When Al4BaGe2Si [P4/mmm] is calculated with SevenNet-l3i5 (machine-learned potential) (remark: doubtful: it relaxed to a cell whose proportions differ from the given one's by over 8%; without LO-TO splitting), the highest zone-center phonon is 230 cm-1.
We ran r²SCAN+U+rVV10 on MnCaKBr6 [P-31c] and found that its resistivity times mean free path along worst axis is 247 ×10⁻¹⁶ Ω m² and its spin polarisation of current is 100 %.
When P-421m BaSe3(100) on P42/ncm AuBr(001) is calculated with r²SCAN+rVV10, the work of separation is 0.21 J/m², the shortest distance across is 3.30 Å and the interface dipole is 0.24 eV.
We ran r2SCAN meta-GGA on beta-TiAl2O5 and found that its distance to the next valence band is 0.26 eV.
We ran r²SCAN+rVV10 on C16H10O10Zn2 [P-1] and found that its hole mass (at 2° from a) is 1.6 m_e and its hole mass (at 3° from b) is 14 m_e.
We ran r²SCAN+rVV10 on a film of GaSe(0001) [P63/mmc] on SrSe(100) and found that its work of separation is 0.28 J/m², its shortest distance across is 3.73 Å and its interface dipole is 0.06 eV.
When InYN2 [R-3m] is calculated with HSE06 hybrid DFT, the calculated least direct gap is 2.95 eV.
When Ba2Ca2ZnCd [Amm2] is calculated with HSE06 hybrid DFT, the calculated band gap is 0.00 eV.
We ran r2SCAN meta-GGA on TaAgS3 [Cmcm] (at 300 kelvin) and found that its median speed (heat carriers along the best direction) is 2.0 km/s and its median lifetime (heat carriers along the best direction) is 5.5 ps.
We ran r2SCAN meta-GGA on Zr6PTe2 [P-62m] and found that its electrons per atom (filled shells, Te 5p) is 4.2 and its band centre from the Fermi level (filled shells, Te 5p) is -5.19 eV.
When FeNi6Ag [P4/mmm] is calculated with r2SCAN meta-GGA, the unscreened plasma energy of free electrons is 6.26 eV, the least unscreened plasma energy over polarisations is 5.92 eV, the plasmonic quality −ε1/ε2 at 633 nm is 0.66, the sunlight absorbed by an opaque piece is 29 %, the daylight through a 10 nm film is 19 % and the width of hyperbolic range is 0.00 eV.
We ran r²SCAN+rVV10 on Bi3Sb2 [Cm] and found that its resistivity times mean free path along worst axis is 453 ×10⁻¹⁶ Ω m².
When La2Ag3InAl4 [P-4m2] is calculated with r2SCAN meta-GGA, the mean Bader basin volume (La) is 23.8 Å³, the mean Bader basin volume (Ag) is 28.7 Å³, the mean Bader basin volume (In) is 27.3 Å³ and the mean Bader basin volume (Al) is 14.4 Å³.
We ran r2SCAN meta-GGA on the (001) surface of BaCa(CO3)2 [P21/m] (ending in O over C) and found that its surface energy is 0.57 J/m2.
We ran r²SCAN+rVV10 on SnPbAg2Br6 [R-3] and found that its volume is 31.0 Å³/atom.
We ran r2SCAN meta-GGA on RuV2B2 [P4/mbm] and found that its volume is 9.9 Å³/atom.
We ran DFT (PBEsol) on a (110)-oriented Ga2Ca8Si surface [C2/m] (9.9-Å-thick slab) and found that its density of states within about 0.2 eV of the Fermi level is 0.754 states/eV per atom.
When double perovskite CoFeLa2O6 [R-3] is calculated with optB86b-vdW, the largest spin moment on one atom is 3.581 μB.
We ran r²SCAN+U on TlCu2ZrF8 [C2/m] and found that its states at Fermi level with spin-orbit coupling is 0.39 per eV per atom.
We ran r2SCAN meta-GGA on SrBa2BN3 [P4/mmm] and found that its bulk modulus is 65 GPa.
When tetradymite-type Bi2Te2Se [R-3m] (+4.5% uniaxial strain parallel to [11-20]) is calculated with rVV10, the energy relative to the unstrained cell is 9.671 meV/atom and the uniaxial stress, positive in tension is 2.012 GPa.
When a (001)-oriented ZrGe7O16 surface [C2] is calculated with DFT (PBEsol), the surface energy is 1.58 J/m2.
We ran r²SCAN+rVV10 with HSE06 band edges on SrGa2Te4(010) with a TiO2(110) [P42/mnm] overlayer and found that its valence offset (film less substrate) is -2.97 eV and its conduction offset (film less substrate) is -0.445 eV.
When Ge3C [R-3m] ((0001) in-plane biaxial strain of +2.4%, no out-of-plane cell relaxation) is calculated with HSE06 hybrid DFT, the density of states within about 0.2 eV of the Fermi level is 0.060 states/eV per atom, the energy relative to the unstrained cell is 14.01 meV/atom and the mean in-plane stress, positive in tension is 5.149 GPa.
When CdMg3O4 [Cmmm] (at 300 kelvin) is calculated with r2SCAN meta-GGA, the frequency below which heat is carried in 100 nm grains (50%) is 130 cm-1 and the frequency below which heat is carried in 100 nm grains (90%) is 376 cm-1.
When Sn4Ca2Se3S3 [P2/c] (2/2 SL) is calculated with HSE06 hybrid DFT, the hole mass (harmonic mean over directions) is 0.201 m_e.
When a neutral missing sodium atom in AgNaF4 [I4/mcm] (supercell of 24 atoms) is calculated with r2SCAN meta-GGA, the mean outward shift of the defect site's first shell of neighbours is 0.099 Å and the largest shift of a host atom is 0.165 Å.
We ran r2SCAN meta-GGA on Li2V(AsO4)(CO3) [P21/m] and found that its electron density of states mass is 15 m_e, its effective density of conduction states at 300 K is 1.4e+21 per cm³, its distance to the next conduction band of its spin is 0.00 eV, its hole mass is 5.8 m_e, its hole density of states mass is 8.8 m_e and its effective density of valence states at 300 K is 6.5e+20 per cm³.
We ran BLYP on Ca2Rh3Sb [R-3m] and found that its density of states within about 0.2 eV of the Fermi level is 0.619 states/eV per atom.
We ran DFT (PBEsol) on FeZnSb [P4/nmm] and found that its lowest optical phonon at the zone centre (negative if imaginary) is 109.1 cm⁻¹.
We ran r2SCAN meta-GGA on half-Heusler BiNiZr and found that its superconducting temperature at other mu star (0.10) is 3.6 K and its superconducting temperature at other mu star (0.16) is 1.7 K.
When a (001)-oriented SnRhS surface [P21/c] (outermost layer Sn, subsurface RhS) is calculated with r2SCAN meta-GGA, the surface energy is 0.93 J/m2.